| crystal | symmetry | system | functional | mean density of states in a window of roughly ±0.4 eV centred on EF [states/eV per atom] |
|---|---|---|---|---|
| monoclinic Ta₂Re₃W₂ | Cm, no. 8 | - | vdW-DF-cx | 0.610 |
| monoclinic TaMo₃Ge₄Si₄ | Pm, no. 6 | neutral missing Si atom (VSi) (next to 3 Ge, 3 Mo, 2 Si and 2 Ta), 24-atom supercell | HSE | 0.303 |
| orthorhombic La₂Cu₂O₅ | Pbam, no. 55 | - | r²SCAN+SOC | 0.238 |
| tetragonal LuPt₂Si₂ | P4/nmm, no. 129 | substitutional Hf on the Lu site (HfLu), 1 out of 8 | HSE | 0.360 |